[GGA-PBEsol] Au₂O in Imma, #74 (remark: doubtful: it relaxed to a cell whose proportions differ from the given one's by over 8%): volume of the unit cell (12 atoms) = 196.1 Å³, volume per atom = 16.34 Å³
[r²SCAN+rVV10] B2 YRh in Pm-3m: cell volume = 39.38 Å³, number of formula units Z = 1, volume per atom = 19.69 Å³
[rev-vdW-DF2] AuSn2 in Pnnm: volume of the unit cell (6 atoms) = 154.0 Å³
[r²SCAN+rVV10] Hg₂AlSBr₂ in C2/m, #12: cell volume (Z = 4) = 685.9 Å³
[PET-OMat-S (machine-learned potential)] MnCo₂Ga₃ in P4/mmm, #123: volume of the unit cell (6 atoms) = 74.78 Å³
[HSE] rock-salt ScN in Fm-3m, #225: unit cell volume (8 atoms) = 90.48 Å³
[r²SCAN] LuNiGe in Pnma, #62: unit-cell volume (Z = 4) = 199.2 Å³
[r²SCAN+rVV10] Na₃SbBr₆ in R-3, #148: volume of the conventional unit cell (hexagonal axes, Z = 3) = 914.4 Å³
[EAM (force field)] WCo₅ in Cmmm, #65 (remark: doubtful: it relaxed to a cell whose proportions differ from the given one's by over 8%): volume of the conventional unit cell (12 atoms) = 143.6 Å³
[MACE-MPA-0 (machine-learned potential)] HfGe₇N₈O₄ in Imm2, #44: conventional cell volume = 552.4 Å³, number of formula units Z = 2, volume per atom = 13.81 Å³
[MACE-MPA-0 (machine-learned potential)] Nb2Co2SiGe in P-4m2: unit-cell volume = 93.08 Å³, number of formula units Z = 1
[r²SCAN] Ti₂N₂O in I4/mmm, #139: unit cell volume = 141.5 Å³, number of formula units Z = 2
[GGA-PBE] Zr₃Se in P6₃22, #182: unit cell volume (8 atoms) = 188.5 Å³
[SG4] Ta3Pt in Pm-3n: cell volume (Z = 2) = 135.7 Å³
[r²SCAN] Au₂Ta₄O₁₁ in Cc, #9: cell volume V = 839.8 Å³, number of atoms in the cell = 68
[GGA-PBEsol] Ni₃Au₃Sn₂ in Amm2, #38: volume of the unit cell = 254.7 Å³, number of atoms in the cell = 16
[MACE-MPA-0 (machine-learned potential)] Ga₂B₂N₂SbAs in Pm, #6: unit cell volume = 114.2 Å³, number of formula units Z = 1
[r²SCAN] Zn₈BN in P3m1, #156: volume of the conventional unit cell = 139.7 Å³, number of atoms in the cell = 10
[HSE] Al₆P₄AsSb in P3m1, #156: conventional cell volume = 266.8 Å³, number of formula units Z = 1
[HSE] CuAl in Pm-3m, #221: unit cell volume (Z = 1) = 26.60 Å³
[MACE-MPA-0 (machine-learned potential)] AgCuAl₂ in P3m1, #156: volume of the conventional unit cell (4 atoms) = 61.93 Å³, volume per atom = 15.48 Å³
[GGA-PBEsol] Pt8Cu in I4/mmm: unit cell volume = 264.0 Å³, number of atoms in the cell = 18, volume per atom = 14.67 Å³
[r²SCAN] Nb₃In₆Si in P2/m, #10: unit cell volume (Z = 8) = 1699 Å³, volume per atom = 21.24 Å³
[r²SCAN+rVV10] BaSnS2 in P21/c: unit cell volume = 448.8 Å³, number of formula units Z = 4
[r²SCAN] Bi2ScO6 in P-62m: unit cell volume = 98.91 Å³, number of atoms in the cell = 9, volume per atom = 10.99 Å³
[GGA-PBEsol] ZrMoN₂ in P-3m1, #164: cell volume (4 atoms) = 43.29 Å³, volume per atom = 10.82 Å³
[r²SCAN] Cs₂NiO₂ in R-3m, #166: volume of the conventional unit cell (hexagonal axes) = 481.6 Å³, number of atoms in the cell = 15
[r²SCAN] Ti₃IrS₆ in R-3, #148: unit cell volume (hexagonal axes) = 513.9 Å³, number of formula units Z = 3, volume per atom = 17.13 Å³
[MACE-MPA-0 (machine-learned potential)] Ga₃Al₃P₂Sb₄ in P3m1, #156: unit-cell volume (12 atoms) = 323.4 Å³
[PET-OMAD-S (machine-learned potential)] V₆SbN₂ in P312, #149: volume of the conventional unit cell = 117.3 Å³, number of atoms in the cell = 9
[r²SCAN] Mg₂ZnN₂ in Ibca, #73: unit cell volume = 951.2 Å³, number of formula units Z = 16
[r²SCAN] La₃Cu₂Br₂ in P-3m1, #164: cell volume V (Z = 1) = 190.0 Å³